Calculated properties

compound & symmetry & method & result \\
\hline
NaPdTeO6 & P-31c & r²SCAN & number of electrons in occupied 4d states per Pd atom 7.7; occupied Pd 4d band center relative to the Fermi level -4.06 eV; number of electrons in occupied 5s states per Te atom 0.7; occupied Te 5s band center relative to the Fermi level -9.29 eV; number of electrons in occupied 5p states per Te atom 1.2; occupied Te 5p band center relative to the Fermi level -5.19 eV \\
Na3PaNp2Se6 & C2/m & r2SCAN+rVV10 & number of electrons in occupied 6d states per Pa atom 2.4; number of electrons in occupied 5f states per Pa atom 1.9; occupied Pa 5f band center relative to the Fermi level -1.25 eV; number of electrons in occupied 6d states per Np atom 2.0; number of electrons in occupied 5f states per Np atom 4.2; occupied Np 5f band center relative to the Fermi level -1.46 eV \\
IrTa₂V₃ & P6₃/mmc, no. 194 & r²SCAN & number of electrons in occupied 5d states per Ta atom 4.0; occupied Ta 5d band center relative to the Fermi level -2.26 eV; number of electrons in occupied 3d states per V atom 4.0; occupied V 3d band center relative to the Fermi level -1.85 eV; number of electrons in occupied 5d states per Ir atom 7.8; occupied Ir 5d band center relative to the Fermi level -4.09 eV \\
Pu₃Te₄Y & Cmmm, no. 65 & r2SCAN+rVV10 & number of electrons in occupied 4d states per Y atom 2.1; number of electrons in occupied 6d states per Pu atom 2.2; number of electrons in occupied 5f states per Pu atom 5.7; occupied Pu 5f band center relative to the Fermi level -0.78 eV; number of electrons in occupied 5s states per Te atom 1.5; occupied Te 5s band center relative to the Fermi level -12.29 eV \\
C16H14N4O2 & P-1 & r2SCAN+rVV10 & number of electrons in occupied 2p states per N atom 3.4; centroid of the occupied N 2p PDOS (E_VBM = 0) -4.71 eV \\
Ga₇Mg₃Pd₄ & C2/m, no. 12 & r²SCAN & number of electrons in occupied 4d states per Pd atom 9.3; occupied Pd 4d band center relative to the Fermi level -3.87 eV; number of electrons in occupied 4s states per Ga atom 1.2; occupied Ga 4s band center relative to the Fermi level -6.63 eV; number of electrons in occupied 4p states per Ga atom 2.3; occupied Ga 4p band center relative to the Fermi level -3.48 eV \\
FeGa₂Se₄ & P-42m, no. 111 & r²SCAN & number of electrons in occupied 3d states per Fe atom 6.4; centroid of the occupied Fe 3d PDOS (E_VBM = 0) -3.03 eV; number of electrons in occupied 4s states per Ga atom 1.1; centroid of the occupied Ga 4s PDOS (E_VBM = 0) -7.72 eV; number of electrons in occupied 4p states per Ga atom 1.7; number of electrons in occupied 4p states per Se atom 4.6 \\
Au₄BiPd₃ & I4/mmm, no. 139 & r²SCAN & number of electrons in occupied 4d states per Pd atom 9.4; occupied Pd 4d band center relative to the Fermi level -2.25 eV; number of electrons in occupied 5d states per Au atom 9.7; occupied Au 5d band center relative to the Fermi level -4.19 eV; number of electrons in occupied 6s states per Bi atom 1.9; occupied Bi 6s band center relative to the Fermi level -10.95 eV \\